Simulation summary

zinc-blende cadmium monosulfide (No. 216), +2.4% (001) biaxial strain, out-of-plane dimension fixed by GLLB-SC → electron effective mass m* 0.16 m_e [experiment: unstrained CdS (P63mc): electron mass 0.2 m_e (0 K)]
rhombohedral cesium hexafluoroniobate(V) (No. 148) by GGA-PBEsol (remark: doubtful) → electron effective mass m* 6.42 m_e
rock-salt SrS (Fm-3m) by revTPSS → electron effective mass m* 0.40 m_e
anticotunnite dicesium selenide by r²SCAN → electron effective mass m* 0.32 m_e
zinc-blende indium monophosphide (No. 216), +1.5% (001) biaxial strain, out-of-plane dimension fixed by RPBE (remark: doubtful: the gap is so narrow that the bands may be inverted) → electron effective mass m* 0.02 m_e [experiment: unstrained InP (F-43m): electron mass 0.075 m_e (300 K)]
tetragonal Li₆Se₂ClI (No. 123) by r²SCAN (remark: doubtful) → electron effective mass m* 0.36 m_e
CaZn2P2 (P-3m1) by r²SCAN → electron effective mass m* 0.33 m_e
layered LiRhO2 (R-3m) by GGA-PBEsol → electron effective mass m* 1.10 m_e
tetragonal ordered Cd₀.₅Zn₀.₅Cl₂ (No. 82), -1% (100) biaxial strain by GGA-PBEsol → electron effective mass m* 0.45 m_e
tetragonal hafnium(IV) silicate (No. 141) by r²SCAN (remark: doubtful) → electron effective mass m* 9.15 m_e
MgGeN2 (P3m1), -3% biaxial strain in the (0001) plane by GGA-PBEsol → electron effective mass m* 0.17 m_e
ZrTi3O8 (Immm), -1% biaxial strain in the (001) plane by r²SCAN → electron effective mass m* 1.03 m_e
trigonal YAlN₂ (No. 156) by GGA-PBE → electron effective mass m* 0.25 m_e
rhombohedral Na₂SnMoO₆ (No. 148) by GGA-PBE → electron effective mass m* 0.86 m_e
hexagonal copper monobromide (No. 186), constrained to the CuCl lattice by GGA-PBEsol → electron effective mass m* 0.14 m_e [experiment: unstrained CuBr (cubic (Td), F-43m): electron mass 0.25 m_e (single crystal)]
CuAu-ordered GaAlAs2 (P-4m2), -0.8% uniaxial strain along [001] by AM05 (remark: doubtful) → electron effective mass m* 0.08 m_e
alpha-beryllium monoxide, external pressure of 12 GPa by TASK → electron effective mass m* 0.60 m_e
hexagonal KAs₄O₆Br (No. 191) by MS2 → electron effective mass m* 0.38 m_e
tetragonal BAlP₂ (No. 115) by GLLB-SC → electron effective mass m* 0.45 m_e
cubic Ca₃SbCl₃ (No. 221) by GGA-PBEsol → electron effective mass m* 0.42 m_e
orthorhombic Pb₂OSe (No. 59) by r2SCAN+rVV10 → electron effective mass m* 0.76 m_e
GaAl3N4 (I-42m), -4.5% biaxial strain in the (100) plane, other dimensions held by GGA-PBE (remark: doubtful) → electron effective mass m* 0.38 m_e
ScGaAl2N4 (P4mm) by GGA-PBEsol (remark: doubtful) → electron effective mass m* 0.21 m_e
rhombohedral GaBP₂ (No. 160) by GGA-PBEsol → electron effective mass m* 0.31 m_e
2H-stannic sulfide (No. 164) by PBE+D3 → electron effective mass m* 0.43 m_e
rhombohedral Mg₂P₂Se₆ (No. 148) by r2SCAN+rVV10 → electron effective mass m* 0.66 m_e
rhombohedral TlYS₂ (No. 166), constrained to the KYS₂ lattice by GLLB-SC → electron effective mass m* 0.79 m_e
GeSi3 (P3m1), -1.5% uniaxial strain along [0001] by GGA-PBE → electron effective mass m* 0.28 m_e
sulvanite-type Cu3TaS4 (P-43m) by r²SCAN → electron effective mass m* 1.27 m_e
rhombohedral Mg₂TiGeO₆ (No. 146) by LDA → electron effective mass m* 1.33 m_e
zinc-blende boron monoarsenide by GGA-PBEsol → electron effective mass m* 0.29 m_e
rhombohedral ZnGe₂Se₃ (No. 160) by r2SCAN+rVV10, without spin-orbit coupling → electron effective mass m* 0.27 m_e